First-principles data

Compound & Space group & Theory & Remark & Result \\
\hline
TaMoCr2C2 & Pm & r²SCAN & - & conventional cell volume (Z = 1) 68.65 Å³; volume per atom 11.44 Å³ \\
Al4AsSb3 & R3m & PBEsol & - & conventional cell volume (hexagonal axes) 664.7 Å³; number of atoms in the cell 24 \\
Ba$_2$ZnSbO$_6$ & Fm$\bar{3}$m & vdW-DF2 & - & unit-cell volume (40 atoms) 604.0 Å³ \\
L12 zirconium trialuminide & Pm$\bar{3}$m & PBEsol & - & volume of the conventional unit cell 67.52 Å³; number of formula units Z 1 \\
GaAlN$_2$ & P4/nmm & MACE-MPA-0 (machine-learned potential) & - & unit cell volume (8 atoms) 72.32 Å³ \\
Ba$_4$PtAu & C2/m & PET-OMat-S (machine-learned potential) & - & unit cell volume 585.7 Å³; number of formula units Z 2; volume per atom 48.81 Å³ \\
C$_{24}$H$_{18}$N$_6$ & P$\bar{1}$ & r²SCAN+rVV10 & - & unit-cell volume (Z = 1) 458.4 Å³ \\
LiTlGa$_2$Cl$_8$ & R$\bar{3}$ & r²SCAN+rVV10 & - & volume of the unit cell (hexagonal axes, Z = 3) 879.8 Å³; volume per atom 24.44 Å³ \\
WGeSi & Cmcm & PBE & - & cell volume V (12 atoms) 174.2 Å³ \\
MgCu$_5$O$_6$ & P3m1 & PBE & - & conventional cell volume 141.3 Å³; number of atoms in the cell 12 \\
1T-moly disulfide & - & r²SCAN+rVV10 & - & volume of the unit cell (3 atoms) 53.58 Å³ \\
In$_2$BiAs & P$\bar{4}$m2 & PBEsol+D3 & - & unit-cell volume (4 atoms) 127.5 Å³ \\
β-TaNO & P2$_1$/c & MACE-MPA-0 (machine-learned potential) & - & unit cell volume (12 atoms) 130.4 Å³ \\
LaAu$_6$In & Pmm2 & r²SCAN & - & unit cell volume (8 atoms) 167.8 Å³ \\
cubic perovskite BaNbO$_3$ & - & PET-OMAD-S (machine-learned potential) & - & cell volume V (Z = 1) 67.90 Å³ \\
hafnium titanate (HfTiO$_4$) & P$\bar{4}$2$_1$m & BLYP & - & volume of the unit cell 144.5 Å³; number of atoms in the cell 12; volume per atom 12.04 Å³ \\
Co2Ni2Cu3 & R-3m & PBEsol & - & unit cell volume (hexagonal axes, Z = 3) 226.1 Å³; volume per atom 10.77 Å³ \\
Ru$_5$Si$_3$ & Cmmm & PBEsol & - & volume of the unit cell (16 atoms) 204.3 Å³ \\
Ba$_2$MgZnGe$_2$ & P$\bar{4}$m2 & r²SCAN & - & volume of the unit cell (6 atoms) 164.8 Å³; volume per atom 27.47 Å³ \\
Ga$_2$BiSbS$_4$ & P2 & LDA & - & conventional cell volume (8 atoms) 171.5 Å³; volume per atom 21.44 Å³ \\
NdSbTe$_4$ & P4/nmm & optB86b-vdW & - & conventional cell volume (12 atoms) 366.6 Å³ \\
Mg$_3$Pd$_4$Al & I4/mmm & r²SCAN & - & volume of the conventional unit cell (Z = 2) 244.1 Å³ \\
iron arsenide sulfide (FeAsS) & P2$_1$/c & PBE & doubtful & volume of the conventional unit cell (Z = 4) 173.5 Å³ \\
ZnCd$_2$SeTe$_2$ & P3m1 & PBEsol & - & volume of the unit cell (6 atoms) 180.9 Å³ \\